trigonal LuGa3Al2 in P-3m1
functional: WC
heat of formation: -0.3 eV/atom

hexagonal rubidium antimonide, Se_Sb, in the growth that favours it most
functional: r²SCAN+rVV10 with HSE06 band edges
E_form at the VBM (q = +1): -0.30 eV
E_form at the VBM (q = 0): 0.34 eV